Simulation summary

With HSE06 hybrid DFT, we obtain for Mg3TeO6 (space group R-3) a unit-cell volume (hexagonal axes, 60 atoms) of 659.4 Å³.
Calculations on BaNi2SiO6 (space group P21/m) with r2SCAN+U yield a unit-cell volume of 1043 Å³ and a number of formula units Z of 8.
Calculations on Ni5Fe3 (space group P2/m, No. 10) with DFT-LDA yield a unit-cell volume (8 atoms) of 82.16 Å³.
With r2SCAN+rVV10, we obtain for Cu2Ba3Cs2Sb2S10 (space group C2/m, No. 12) a unit-cell volume of 998.6 Å³ and a number of atoms in the cell of 38.
Calculations on Si5Ge3C2 (space group Cm, No. 8) with DFT (PBEsol) yield a unit-cell volume of 326.9 Å³, a number of formula units Z of 2 and a volume per atom of 16.35 Å³.
With HSE06 hybrid DFT, we obtain for TiCrC (space group P4/nmm) a unit-cell volume (6 atoms) of 63.68 Å³.
With DFT-LDA, we obtain for Sn2Sb2Se5 (space group Cm, No. 8) a unit-cell volume of 484.3 Å³ and a number of atoms in the cell of 18.
Calculations on C12H8N2Te4 (space group P-1, No. 2) with HSE06+D3(BJ) yield a unit-cell volume (26 atoms) of 324.1 Å³.
Calculations on TcZn3Tl2F12 (space group R-3m, No. 166) with r2SCAN meta-GGA yield a unit-cell volume (hexagonal axes, 54 atoms) of 864.5 Å³.
Calculations on Pt7Li (space group Fm-3m, No. 225) with r2SCAN meta-GGA yield a unit-cell volume of 474.5 Å³ and a number of atoms in the cell of 32.
With r2SCAN+U, we obtain for Nb6Mg3O11 (space group P-3m1, No. 164) a unit-cell volume (Z = 1) of 236.6 Å³ and a volume per atom of 11.83 Å³.
Calculations on NaCl-type indium monotelluride with B3LYP yield a unit-cell volume (Z = 4) of 261.0 Å³ and a volume per atom of 32.62 Å³.